Task: estimate the r²SCAN+rVV10 result for Tl2BeCl4 (P21/m).
Answer: volume of the unit cell (14 atoms) 362.6 Å³

Q: What does r²SCAN+rVV10 give for B12 Be1 N2 (C2/c, monoclinic)?
A: The volume of the unit cell (Z = 4) is 423.6 Å³.

Q: What does r2SCAN meta-GGA give for stannite Cu2HgSnSe4?
A: The volume of the unit cell is 394.9 Å³ and the number of formula units Z is 2.

Q: What does DFT (PBE) give for Bi1 F3 (Pnma, orthorhombic)?
A: The volume of the unit cell (Z = 4) is 237.4 Å³.

Task: estimate the DFT (PBEsol) result for RhPd3 (Cmmm).
Answer: volume of the unit cell 114.2 Å³, number of formula units Z 2 and volume per atom 14.28 Å³

Q: What does PBE+D3 give for Ge1 Li2 O3 (Cmc21, orthorhombic)?
A: The volume of the unit cell is 253.9 Å³ and the number of formula units Z is 4.

Q: What does r2SCAN meta-GGA give for MgGeAs2 (I-42d)?
A: The volume of the unit cell is 394.6 Å³ and the number of atoms in the cell is 16.

Q: What does DFT (PBEsol) give for TiCuGa2 (C2/m)?
A: The volume of the unit cell is 112.2 Å³, the number of atoms in the cell is 8 and the volume per atom is 14.03 Å³.

Q: What does r2SCAN meta-GGA give for Al1 Ga1 N2 (R3m, rhombohedral)?
A: The volume of the unit cell (hexagonal axes) is 131.0 Å³ and the number of formula units Z is 3.

Task: estimate the r2SCAN meta-GGA result for Ba3RuO5 (Cmmm).
Answer: volume of the unit cell (72 atoms) 1202 Å³

Q: What does DFT (PBE) give for rutile SnO2?
A: The volume of the unit cell (Z = 2) is 74.97 Å³ and the volume per atom is 12.49 Å³.

Q: What does TM give for Ag1 Pt3 (P-6m2, hexagonal)?
A: The volume of the unit cell is 61.67 Å³ and the number of atoms in the cell is 4.

Q: What does r2SCAN meta-GGA give for Ge2 Mg6 Si1 (Immm, orthorhombic)?
A: The volume of the unit cell (Z = 2) is 385.4 Å³ and the volume per atom is 21.41 Å³.

Q: What does rMS-RPBEl give for As1 Cl6 Mg1 Tl1 (P312, trigonal)?
A: The volume of the unit cell is 284.1 Å³, the number of atoms in the cell is 9 and the volume per atom is 31.56 Å³.

Q: What does r2SCAN meta-GGA give for At2 K1 Na1 O6 (R3, rhombohedral)?
A: The volume of the unit cell (hexagonal axes, 30 atoms) is 483.3 Å³.

Q: What does DFT-LDA give for Ga1 In1 O3 (P63/mmc, hexagonal)?
A: The volume of the unit cell is 114.0 Å³ and the number of atoms in the cell is 10.

Q: What does PET-MAD-S 1.6 (machine-learned potential) give for As1 In3 S2 (Immm, orthorhombic)?
A: The volume of the unit cell (12 atoms) is 271.3 Å³.

Q: What does r²SCAN+rVV10 give for Y4SiBr6 (Pbam)?
A: The volume of the unit cell (22 atoms) is 729.5 Å³.

Q: What does r2SCAN meta-GGA give for Ca3 In4 Mg2 (C2/m, monoclinic)?
A: The volume of the unit cell (Z = 2) is 483.8 Å³.

Task: estimate the r2SCAN meta-GGA result for Cu3 Ni2 (P-3m1, trigonal).
Answer: volume of the unit cell 62.01 Å³ and number of atoms in the cell 5

Task: estimate the HSEsol result for Cu1 Pd1 Sn1 Zn1 (I-4m2, tetragonal).
Answer: volume of the unit cell 120.4 Å³ and number of atoms in the cell 8

Task: estimate the optB88-vdW result for O5 Ta2 (Pmmn, orthorhombic).
Answer: volume of the unit cell 196.7 Å³ and number of atoms in the cell 14

Q: What does DFT (PBEsol) give for Ba2ZrSnS6 (Pmn21)?
A: The volume of the unit cell is 496.0 Å³, the number of formula units Z is 2 and the volume per atom is 24.80 Å³.

Q: What does PET-OMAD-S (machine-learned potential) give for Al2 As2 In1 N1 (P3m1, trigonal)?
A: The volume of the unit cell (Z = 1) is 118.8 Å³.